Computed values

We ran r2SCAN on Al2B5 (space group C2/m) and found that its volume of the unit cell (Z = 8) is 493.4 Å³.

When LiClO4 (lithium perchlorate) (space group Pnma) is calculated with r2SCAN0, the cell volume V (Z = 4) is 277.7 Å³.

We ran r2SCAN+D3(BJ) on TeOF2 (space group P1) and found that its unit-cell volume is 59.93 Å³ and its number of formula units Z is 1.

When TiSn3C4 (space group P3m1) is calculated with LDA, the volume of the conventional unit cell is 118.9 Å³ and the number of atoms in the cell is 8.

We ran r2SCAN on CsNa2CuO2 (space group Fmmm) and found that its unit cell volume is 423.5 Å³, its number of atoms in the cell is 24 and its volume per atom is 17.65 Å³.

When Fr4ClBr3 (space group Pm-3m) is calculated with optB88-vdW, the conventional cell volume (8 atoms) is 388.8 Å³ and the volume per atom is 48.59 Å³.

When Be3SiB2 (space group Pnma) is calculated with r2SCAN, the cell volume (Z = 4) is 206.9 Å³.

When S (space group C2/m) is calculated with PBE (remark: doubtful), the conventional cell volume (6 atoms) is 119.6 Å³.

We ran r2SCAN+SOC on Hf2NbAl (space group Cmcm) and found that its unit cell volume (Z = 4) is 308.0 Å³ and its volume per atom is 19.25 Å³.

We ran PBEsol on TaW2Ti (space group Pmmm) and found that its unit-cell volume is 64.28 Å³ and its number of atoms in the cell is 4.

We ran HSE06 on Ga3Ge (space group Fm-3m) and found that its cell volume V is 298.4 Å³, its number of atoms in the cell is 16 and its volume per atom is 18.65 Å³.

When Mn2CoAl (space group F-43m) is calculated with r2SCAN+rVV10 (remark: doubtful: the run may have ended in a false, metastable or unconverged electronic or spin state), the unit cell volume is 204.3 Å³ and the number of atoms in the cell is 16.

When K2Ag3Ca3Br11 (space group Cm) is calculated with r2SCAN+rVV10, the unit cell volume (38 atoms) is 1105 Å³.

When InAl2As3 (space group Imm2) is calculated with PBEsol, the unit-cell volume is 294.1 Å³ and the number of atoms in the cell is 12.

We ran PET-OMat-S (machine-learned potential) on RuIr (space group R-3m) and found that its conventional cell volume (hexagonal axes) is 84.84 Å³ and its number of formula units Z is 3.

We ran MACE-MPA-0 (machine-learned potential) on Ta2VC2Si (space group I4mm) and found that its unit-cell volume (12 atoms) is 157.5 Å³.